DFT results

## tetragonal Sr₄ZnAu (P4/mmm)
HISS results
volume of the unit cell: 244.9 Å³
number of atoms in the cell: 6

## rhombohedral gallium(I) selenide (R3̄)
r2SCAN+rVV10 results
cell volume V (hexagonal axes, Z = 72): 5003 Å³

## tetragonal WAs (I4₁md)
PBE results
cell volume V: 132.2 Å³
number of formula units Z: 4
volume per atom: 16.52 Å³

## cubic Mn₆Ni₁₆P₇ (Fm3̄m)
PBE results
volume of the unit cell (116 atoms): 1318 Å³
volume per atom: 11.36 Å³

## orthorhombic Co₅GaB₂ (Immm)
r2SCAN results
remark: doubtful: it relaxed to a cell whose proportions differ from the given one's by over 8%
volume of the conventional unit cell (16 atoms): 157.7 Å³

## tetragonal RuSn₂ (P4/mmm)
MACE-MPA-0 (machine-learned potential) results
unit-cell volume: 62.90 Å³
number of formula units Z: 1

## trigonal yttrium oxyselenide (P3̄m1)
PET-OMAD-S (machine-learned potential) results
unit cell volume: 84.22 Å³
number of atoms in the cell: 5
volume per atom: 16.84 Å³

## cubic osmium ditelluride (Pa3̄)
r2SCANh results
unit cell volume (12 atoms): 264.4 Å³

## trigonal Li₆HfTi₂N₆ (P3̄)
r2SCAN results
conventional cell volume (Z = 1): 138.9 Å³
volume per atom: 9.260 Å³

## triclinic Si₂H₄Cl₃ (P1)
r2SCAN+D4 results
unit-cell volume (18 atoms): 345.1 Å³

## triclinic Cs₅CI₄ (P1̄)
r2SCAN results
unit cell volume: 962.8 Å³
number of atoms in the cell: 20

## monoclinic PbCO₂Cl (C2/m)
r2SCAN results
volume of the unit cell (20 atoms): 330.0 Å³
volume per atom: 16.50 Å³